Calculated properties

| formula | symmetry | functional | result |
|---|---|---|---|
| AgSr2O2F | R-3m | r2SCAN shifted to the HSE06 gap | absorption threshold for vertical transitions at α = 1 μm⁻¹ 4.63 eV; calculated onset energy in excess of the band gap E_g 0.77 eV; absorption threshold for vertical transitions at α = 10 μm⁻¹ 4.67 eV; direct optical absorption coefficient α at λ = 589 nm 0.00 per μm; limiting efficiency of a 0.5-micrometre-thick solar cell based on the direct absorption spectrum 0.0 % |
| TlCdPuCl6 | P-31c | r2SCAN+rVV10 | J_s 0.21 T |
| Bi4Ba8O17 | I4mm | r2SCAN meta-GGA | band-gap shift per unit pressure 5.5 meV/GPa; calculated V(dE_g/dV) -0.36 eV; calculated hydrostatic deformation potential of the lowest direct gap (dE/d ln V) 2.67 eV; bulk modulus B 64.4 GPa |
| VNbF6 | P-1 | GW (G₀W₀@r2SCAN) | abs(E_CBM↑ − E_CBM↓) 0.57 eV; VBM quasiparticle weight Z 0.53; quasiparticle weight at the conduction band minimum 0.57 |